First-principles data

crystal; symmetry; functional; remark; result
RbKLi2Cd2Te4; C222; MACE-MPA-0 (machine-learned potential); -; "unit cell volume (20 atoms) 668.3 Å³; volume per atom 33.41 Å³"
VWO5; I4mm, tetragonal; DFT-PBEsol; -; unit cell volume (14 atoms) 229.6 Å³
NbV3O8; Pm, monoclinic; DFT-PBEsol; -; "unit cell volume (Z = 1) 134.3 Å³; volume per atom 11.19 Å³"
Ba8RhAg6; R-3, rhombohedral; DFT-r2SCAN; -; "unit cell volume (hexagonal axes) 1773 Å³; number of atoms in the cell 45; volume per atom 39.40 Å³"
Ca2SiO4; Fddd; PBE0+SOC; -; "unit cell volume 736.5 Å³; number of atoms in the cell 56; volume per atom 13.15 Å³"
TaCo; Pm-3m, cubic; optB86b-vdW; not the ground state; unit cell volume (2 atoms) 28.51 Å³
LiSn3; Cmce, orthorhombic; DFT-r2SCAN; -; "unit cell volume 778.9 Å³; number of formula units Z 8"
YInSe3; R3m, rhombohedral; rev-vdW-DF2; -; "unit cell volume (hexagonal axes, 15 atoms) 428.7 Å³; volume per atom 28.58 Å³"
Ba2AsTaO6; Fm-3m, cubic; DFT-HSE06; -; "unit cell volume 566.4 Å³; number of atoms in the cell 40; volume per atom 14.16 Å³"
trinickel nitride; P6322, hexagonal; DFT-PBE; -; "unit cell volume 79.33 Å³; number of atoms in the cell 8; volume per atom 9.916 Å³"
KCuF6; R-3m, rhombohedral; DFT-r2SCAN; -; "unit cell volume (hexagonal axes, 24 atoms) 338.6 Å³; volume per atom 14.11 Å³"
L12 Ag3Au; Pm-3m; r2SCAN+rVV10; -; "unit cell volume 67.92 Å³; number of formula units Z 1"
Na2AcOsO6; P21/c; DFT-r2SCAN; -; "unit cell volume 277.4 Å³; number of atoms in the cell 20"
RbLiZrF6; Immm, orthorhombic; DFT-r2SCAN; -; "unit cell volume 545.8 Å³; number of formula units Z 4"
LiZr2Te3; R3m, rhombohedral; DFT-r2SCAN; -; "unit cell volume (hexagonal axes) 445.0 Å³; number of atoms in the cell 18; volume per atom 24.72 Å³"
δ-ZrH2; Fm-3m; PET-OMat-S (machine-learned potential); -; unit cell volume (12 atoms) 111.1 Å³
CaIrRhO6; P-31m; SOGGA; -; "unit cell volume 225.6 Å³; number of atoms in the cell 18"
Ag2CdGeSe2Te2; P1; PET-MAD-S 1.6 (machine-learned potential); -; "unit cell volume 474.2 Å³; number of formula units Z 2; volume per atom 29.64 Å³"
La3In4Ga; I4/mcm, tetragonal; PET-OMAD-S (machine-learned potential); -; "unit cell volume 877.3 Å³; number of formula units Z 4"
ScAlPAs; Cm, monoclinic; PET-OMat-S+D3(BJ) (machine-learned potential); -; "unit cell volume 315.0 Å³; number of atoms in the cell 16; volume per atom 19.69 Å³"
Ta2O3Cl3; Amm2, orthorhombic; DFT-HSE06; -; "unit cell volume 1777 Å³; number of atoms in the cell 64; volume per atom 27.76 Å³"
ScPd4ZnInGa; Immm; DFT-PBEsol; -; unit cell volume (32 atoms) 497.4 Å³
BaGeI4; P2/c, monoclinic; r2SCAN+rVV10; -; unit cell volume (12 atoms) 492.1 Å³
AsFeO3; R3m, rhombohedral; DFT-PBE; -; "unit cell volume (hexagonal axes, Z = 3) 199.8 Å³; volume per atom 13.32 Å³"